Task: estimate the r2SCAN meta-GGA result for the (010) surface of Zn3CrN4 [Pmn21] (no spin).
Answer: surface energy per unit area 1.04 J/m2

Task: estimate the r²SCAN+rVV10 result for an AgCdGaTe3(130) slab [C222_1].
Answer: surface energy per unit area 0.39 J/m2

Task: estimate the r2SCAN meta-GGA result for the (111) surface of Mg5Ag2Sb4 [P-42m].
Answer: surface energy per unit area 0.42 J/m2

Task: estimate the r²SCAN+rVV10 result for a disilver selenide(012) slab [Pnma] (remark: perhaps lowered by a distortion).
Answer: surface energy per unit area 0.63 J/m2